Simulation summary

With GGA-PBEsol, we obtain for K5AuAs2 (P63/mmc) a cell volume (16 atoms) of 538.1 Å³ and a volume per atom of 33.63 Å³.
Calculations on ZnRhBa₂ (P6₃/mmc) with vdW-DF-cx yield a cell volume (Z = 2) of 274.8 Å³.
With r²SCAN+D3(BJ), we obtain for BiSbTe₃ (P2₁/m) a cell volume (10 atoms) of 339.6 Å³.
With MACE-MPA-0 (machine-learned potential), we obtain for Mn₂LaCaO₆ (Fm3̄m) a cell volume (40 atoms) of 466.1 Å³.
Calculations on Cu₄CaBaO₆ (P2₁/m) with r²SCAN+rVV10 yield a cell volume of 329.7 Å³ and a number of formula units Z of 2.
With LDA, we obtain for Al₄NiPt₃ (R3) a cell volume (hexagonal axes, Z = 3) of 328.0 Å³.
With GGA-PBEsol, we obtain for zircon-type ScPO4 (I41/amd) a cell volume (24 atoms) of 250.9 Å³.
Calculations on mercury(II) molybdate (C2/c) with PET-OMat-S (machine-learned potential) yield a cell volume (Z = 4) of 354.6 Å³.
With AM05, we obtain for Pt₂AsTe (P6̄m2) a cell volume (Z = 1) of 78.55 Å³.
Calculations on Mg₃Cd₃S₅Te (P3m1) with HSE yield a cell volume (Z = 1) of 306.0 Å³ and a volume per atom of 25.50 Å³.
With r²SCAN, we obtain for Al₄RhRu₃ (Pmmm) a cell volume (Z = 1) of 105.9 Å³.
With GGA-PBEsol, we obtain for LaGeAl (P6̄m2) a cell volume of 68.46 Å³ and a number of atoms in the cell of 3.
With PET-OMat-S (machine-learned potential), we obtain for AlTi₂Mo (Fm3̄m) a cell volume (16 atoms) of 256.4 Å³.
Calculations on MgSm₂S₄ (Fd3̄m) with GGA-PBE yield a cell volume (56 atoms) of 1471 Å³.
Calculations on Ti₆Zr₂HfCN₂ (Cm) with PET-OMat-S (machine-learned potential) yield a cell volume of 368.4 Å³ and a number of formula units Z of 2.
With r²SCAN, we obtain for Zn3Hg4STe6 (Cm) a cell volume (Z = 2) of 863.2 Å³.
Calculations on Co₂Zn₂N (P4/mmm) with MACE-MPA-0 (machine-learned potential) yield a cell volume (5 atoms) of 55.97 Å³ and a volume per atom of 11.19 Å³.
Calculations on Sb₃Te₂Se₂ (C2/m) with r²SCAN+rVV10 yield a cell volume of 427.6 Å³ and a number of formula units Z of 2.
With r²SCAN, we obtain for Al₂Mo₃C (P4₁32) a cell volume of 321.8 Å³, a number of formula units Z of 4 and a volume per atom of 13.41 Å³.
With rVV10, we obtain for gamma-palladium(II) chloride a cell volume of 135.1 Å³ and a number of formula units Z of 2.
With r²SCAN+rVV10, we obtain for strontium zirconate (R3̄) a cell volume (hexagonal axes) of 445.0 Å³, a number of atoms in the cell of 30 and a volume per atom of 14.83 Å³.
Calculations on carbon diselenide (Pa3̄) with rev-vdW-DF2 yield a cell volume of 359.4 Å³ and a number of formula units Z of 4.
With r²SCAN+rVV10, we obtain for TiZr₂S₆ (P3̄1c) a cell volume of 389.4 Å³ and a number of atoms in the cell of 18.
Calculations on CrWNb₂ (P4/mmm) with r²SCAN yield a cell volume of 63.80 Å³, a number of atoms in the cell of 4 and a volume per atom of 15.95 Å³.
With r²SCAN, we obtain for RbIrPbH6 (P3m1) a cell volume of 129.1 Å³, a number of formula units Z of 1 and a volume per atom of 14.34 Å³.
With mBEEF, we obtain for MgCaC₂N₄ (R3̄m) a cell volume (hexagonal axes, 24 atoms) of 309.6 Å³.
With MACE-MPA-0 (machine-learned potential), we obtain for Ni2CuSn (P3m1) a cell volume (Z = 3) of 160.6 Å³.
With SevenNet-0 (machine-learned potential), we obtain for SnGeO₄ (I4₁md) a cell volume (24 atoms) of 268.7 Å³.
Calculations on Cr4SnS8 (F-43m) with r²SCAN+U yield a cell volume of 1051 Å³ and a number of formula units Z of 4.
Calculations on Nb₂NaTe₄ (P3m1) with r²SCAN+rVV10 yield a cell volume (Z = 1) of 190.3 Å³.
With r²SCAN, we obtain for Au₉MnTaHf (I4/mmm) a cell volume of 855.0 Å³ and a number of formula units Z of 4.
With r²SCAN, we obtain for Al₁₅Ga₁₆Si₂As₃₁ (P1) a cell volume (Z = 1) of 1457 Å³.